Compound & Space group & Method & Remark & Result \\
\hline
BaTe$_3$ (barium tritelluride) & P$\bar{4}$2$_1$m, tetragonal & r²SCAN+rVV10 & - & unit cell volume (8 atoms) 280.2 Å³ \\
AlB$_2$Sb$_3$ & P6$_3$mc, hexagonal & r²SCAN & - & unit cell volume (Z = 2) 260.0 Å³ \\
InNb6S8 & P-6 & r²SCAN & - & unit cell volume 275.2 Å³; number of formula units Z 1; volume per atom 18.35 Å³ \\
Li2GaVO4 & I-4 & MACE-MPA-0 (machine-learned potential) & - & unit cell volume 185.2 Å³; number of formula units Z 2 \\
FrMnP$_4$O$_{12}$ & P2$_1$, monoclinic & r²SCAN+U & - & unit cell volume (Z = 2) 528.1 Å³ \\
Fe$_3$Co$_7$ & P4/mmm, tetragonal & r²SCAN & - & unit cell volume (10 atoms) 112.2 Å³ \\
VBr$_3$ (vanadium tribromide) & P$\bar{1}$, triclinic & HSE06 & - & unit cell volume (8 atoms) 259.8 Å³ \\
CoFeVO4 & Imma & r²SCAN & - & unit cell volume 290.4 Å³; number of formula units Z 4 \\
MgZn$_3$O$_4$ & Cm, monoclinic & vdW-DF2 & - & unit cell volume 208.0 Å³; number of formula units Z 2 \\
Fe$_3$Co$_5$ & C2, monoclinic & r²SCAN & - & unit cell volume (16 atoms) 180.8 Å³ \\
Cd$_6$Si$_2$NF & Fm$\bar{3}$m, cubic & PBEsol & - & unit cell volume 759.2 Å³; number of atoms in the cell 40 \\
rhombohedral elemental sulfur & R$\bar{3}$, rhombohedral & B3LYP & it relaxed far from the starting structure & unit cell volume (hexagonal axes) 1993 Å³; number of atoms in the cell 18 \\
Li$_3$AgBr$_3$I & Cm, monoclinic & r²SCAN & - & unit cell volume (16 atoms) 447.0 Å³ \\
Cs3Pb2CuCl9 & P-3m1 & r²SCAN+rVV10 & - & unit cell volume (15 atoms) 456.3 Å³ \\
Sc$_2$Y & I4/mmm, tetragonal & PBEsol & - & unit cell volume 155.5 Å³; number of formula units Z 2; volume per atom 25.92 Å³ \\
Cs$_3$K$_3$FeO$_4$ & P6$_3$mc, hexagonal & PBE+U & - & unit cell volume (22 atoms) 644.4 Å³ \\